- HfCo$_{4}$Pd (No. 216): DFT (r2SCAN) D$_{calc}$ 11.1 g/cm^3
- Li2TlAsBr6 (R-3): hybrid DFT (HSE06) calculated lowest direct bandgap 3.08 eV, calculated fundamental gap including spin–orbit effects 2.73 eV, calculated lowest direct bandgap including spin-orbit interaction 2.73 eV
- C$_{20}$H$_{20}$MnN$_{6}$O$_{10}$ (No. 2): r2SCAN+rVV10 CB effective mass m$_{e}$* at 6° from the a* direction 3.0 m0, effective electron mass at 11° to the b* axis 12 m0, electron effective mass along a direction 9° from [001] 26 m0
- HgZnSeTe (No. 156): hybrid DFT (HSE06) (remark: doubtful: it includes the strain energy of another functional's geometry) formation energy per atom -0.45 eV atom⁻¹
- Co$_{2}$RhTe$_{6}$ (No. 12): DFT (r2SCAN) formation energy per atom -0.25 eV atom⁻¹
- 3C-SiC, Br$_{\mathrm{i}}$ diffusion, singly negative: CCSD(T) embedded in RPA+ (remark: The final single points moved r2SCAN's barrier by -0.14 eV, so it depends on the k-points, or on which electronic state a run finds; The program warned of gap_may_close; The region's orbitals weren't clearly set apart from the rest in both structures, so the two regions may not be alike; The program warned of embedding_orbital_count_uncertain and gap_may_close; this method missed its lab check) activation energy for 3D migration 1.18 eV
- Zr4AsC2S (P-6m2): hybrid DFT (HSE06) DOS near E$_{F}$ (about ±0.2 eV) 0.325 states/eV per atom
- Rb2SrNp2O7 (I4/mmm): hybrid DFT (HSE06) calculated band gap E$_{g}$ 2.40 eV
- CuMg$_{2}$V$_{2}$O$_{8}$ (No. 14): r2SCAN+U (remark: the magnetic order is undecided) net magnetic moment μ 0.08 μ_B/atom
- ScIn3GaN5 (R3m): DFT (PBEsol) lowest zone-center optical phonon frequency (negative if imaginary) 50.11 cm^-1
- CdSnP$_{2}$ (101) on Cu$_{2}$O (110), lattice match 2: r2SCAN+rVV10 W$_{sep}$ 1.26 J/m^2, shortest interatomic distance across the interface 2.23 Å, potential step due to the interface dipole 0.248 eV
- Rh$_{4}$PtZn$_{5}$ (No. 123): DFT (r2SCAN) rhodium 4d density of states at the Fermi energy per eV per rhodium atom 0.62, platinum 5d density of states at the Fermi energy per eV per platinum atom 0.17, zinc 3d density of states at the Fermi energy per eV per zinc atom 0.018
- Ruddlesden–Popper Sr$_{4}$Cr$_{3}$O$_{10}$: DFT (PBEsol) (remark: not the ground state) net magnetic moment μ 0.35 μ_B/atom
- Sc$_{2}$TeSe$_{2}$ (No. 71), positive charge carriers (holes): r2SCAN + SOC (remark: The undoped crystal's own electrons and holes change the coefficient by 10 μV/K or more up to 10¹⁸ per cm³ at 900 K, and the second set's often at heavier doping and lower temperature too. Those values hang on the gap, and on giving electrons and holes the same relaxation time. r2SCAN usually makes a gap too narrow. HSE06 gives these bands a gap of 1.16 eV) thermopower at 600 K for a doping level of 1e+18 cm⁻³ 447 μV/K, thermopower at 600 K for a doping level of 1e+19 cm⁻³ 259 μV/K, thermopower at 600 K for a doping level of 1e+20 cm⁻³ 133 μV/K, thermopower at 600 K for a doping level of 1e+21 cm⁻³ 73 μV/K
- TaW$_{3}$S$_{7}$Te (No. 1): optB88-vdW (remark: doubtful) DOS near E$_{F}$ (about ±0.4 eV) 0.290 states/eV per atom
- CsGdMnSe$_{3}$ (No. 63): r2SCAN+rVV10 (remark: without LO-TO splitting) top zone-centre optical mode 256 cm^-1
- CdAlAsSe (No. 160), point defect Li$_{\mathrm{Cd}}$: r2SCAN+rVV10, against HSE06's band edges acceptor energy level E$_{A}$ measured from the top of the valence band 0.39 eV, deepest defect transition level, from the nearer of the VBM and CBM 0.39 eV
- Zr$_{2}$Pd$_{5}$Pt$_{5}$ (No. 12): DFT (r2SCAN) zirconium 4d density of states at the Fermi energy per eV per zirconium atom 0.25, palladium 4d density of states at the Fermi energy per eV per palladium atom 0.56, platinum 5d density of states at the Fermi energy per eV per platinum atom 0.55
- Zn3WN4 (Pmn21), W on Zn's site, site 4b at 0.25 0.33 0.5: r2SCAN with HSE06 band edges number of unpaired electrons in the +4 charge state 0.00, number of unpaired electrons in the +3 charge state 1, number of unpaired electrons in the +2 charge state 2, number of unpaired electrons in the +1 charge state 1, number of unpaired electrons in the -1 charge state 1, number of unpaired electrons in the -2 charge state 0.00
- Fe3Co4Ge (P4/mmm): DFT (r2SCAN) lowest zone-center optical phonon frequency (negative if imaginary) 159.7 cm^-1
- La$_{4}$FeSb$_{2}$S$_{10}$ (No. 57), at the r²SCAN equilibrium geometry: PBE0 calculated band gap E$_{g}$ 2.73 eV [lab value: La4FeSb2S10 (phase not stated): optical gap = 1.0 eV]
- CsSn$_{2}$VF$_{8}$ (No. 2): r2SCAN+U shifted to the HSE06 gap n$_{∞}$ 1.64, optical permittivity ε$_{opt}$ 2.68, refractive index n (λ = 589 nm) 1.66, optical birefringence (λ → ∞) 0.067, birefringence (λ = 589 nm) 0.078, constringence 34
- α-Al2O3 (R-3c), Ca on Al's site next to Ti on Al's site: hybrid DFT (HSE06) trap level E$_{t}$ − E$_{v}$ (2+/1+) 0.32 eV, trap depth E$_{c}$ − E$_{t}$ (2+/1+) 7.79 eV, trap level E$_{t}$ − E$_{v}$ (1+/0) 0.67 eV, trap depth E$_{c}$ − E$_{t}$ (1+/0) 7.44 eV, trap level E$_{t}$ − E$_{v}$ (0/1-) 4.61 eV, trap depth E$_{c}$ − E$_{t}$ (0/1-) 3.49 eV
- Sr$_{2}$InMoO$_{6}$ (No. 139): hybrid DFT (HSE06) largest sphere-integrated Mo moment magnitude 0.49 Bohr magnetons